Computed values

C20H28CoN4O12 (P-1) by r²SCAN+rVV10 -> energy above hull 133 meV/atom, cohesive energy 4.79 eV/atom, density 1.69 g/cm³
Rb3Fe2Cl9 (P-3m1) by r²SCAN+U+rVV10 -> Neel temperature 123 K, mean field temperature 259 K, Curie Weiss temperature -345 K, magnon bandwidth 25 meV, fastest magnon speed 10 km/s, slowest magnon speed 8.3 km/s
ScF3 (scandium fluoride) (R-3c), hole-type charge carriers by r²SCAN with spin–orbit coupling (remark: The holes are so heavy that they may hop rather than move in bands, which the calculation assumes) -> Seebeck coefficient at 900 K (doping 1e+18 per cm³) 918 μV/K, Seebeck coefficient at 900 K (doping 1e+19 per cm³) 720 μV/K, Seebeck coefficient at 900 K (doping 1e+20 per cm³) 522 μV/K, Seebeck coefficient at 900 K (doping 1e+21 per cm³) 323 μV/K
ZrMo2O8 (Pmn21) by r²SCAN (remark: signs depend on the cell's orientation) -> electrons' part of the Pockels coefficient (r23) 0.04 pm/V, electrons' part of the Pockels coefficient (r33) 0.88 pm/V, electrons' part of the Pockels coefficient (r42) 0.04 pm/V, electrons' part of the Pockels coefficient (r13) 0.15 pm/V, electrons' part of the Pockels coefficient (r51) 0.15 pm/V
Cs2Zn5(HPO4)6·4H2O (P-1) by r²SCAN+rVV10 -> field gradient Vzz (Cs) 5.31 ×10²¹ V/m², field gradient's asymmetry (Cs) 0.77, quadrupole coupling size (Cs) 0.440 MHz, highest NQR line (Cs) 0.088 MHz
rhodium tin antimonide (Rh2SnSb) (Pmc21) by r²SCAN -> electrons per atom (filled shells, Sb 5s) 1.6, band centre from the Fermi level (filled shells, Sb 5s) -10.07 eV, electrons per atom (filled shells, Sb 5p) 3.1, band centre from the Fermi level (filled shells, Sb 5p) -3.95 eV
ordered Zr0.6Ti0.4N (Immm) by GGA-PBEsol -> lowest optical phonon at the zone centre (negative if imaginary) 151.3 cm⁻¹
Na6AsPS8 (Pm) by r²SCAN -> shortest distance from P to its first shell of neighbours 2.038 Å, longest distance from P to its first shell of neighbours 2.047 Å